Calculations on MgIrF6 (space group R-3) with r2SCAN yield a cell volume (hexagonal axes, 24 atoms) of 299.0 Å³.

With r2SCAN, we obtain for Cd2Hg4Se5S (space group P1) a cell volume of 345.9 Å³, a number of atoms in the cell of 12 and a volume per atom of 28.82 Å³.

Calculations on Sn₄TeBr₆ (space group Cm) with r2SCAN+rVV10 yield a cell volume (22 atoms) of 690.1 Å³.

With LDA, we obtain for BeInAlS₄ (space group I-4) a cell volume of 278.5 Å³ and a number of atoms in the cell of 14.

Calculations on Ta5Rh4Co (space group P4/mmm) with PET-OMat-S (machine-learned potential) yield a cell volume of 155.8 Å³ and a number of formula units Z of 1.

Calculations on CuSc₃As₂Te₂ (space group P-4m2) with BEEF-vdW yield a cell volume of 242.0 Å³, a number of formula units Z of 1 and a volume per atom of 30.25 Å³.

Calculations on HgCdSTe (space group R3m) with LDA yield a cell volume (hexagonal axes) of 688.1 Å³, a number of formula units Z of 6 and a volume per atom of 28.67 Å³.

With HSE06+D3, we obtain for ScClBr₂ (space group C2/m) a cell volume (Z = 4) of 492.0 Å³.

Calculations on GeSb₂S₂Te₂ (space group Imm2) with r2SCAN yield a cell volume of 426.6 Å³ and a number of atoms in the cell of 14.

Calculations on NiCu (space group P-6m2) with PW91 yield a cell volume (Z = 1) of 22.75 Å³.

Calculations on WMn (space group Cmmm) with PET-OMat-S (machine-learned potential) yield a cell volume of 55.69 Å³ and a number of atoms in the cell of 4.

With r2SCAN, we obtain for Sr₈Ti₇GeO₂₄ (space group Pm-3m) a cell volume (40 atoms) of 472.4 Å³.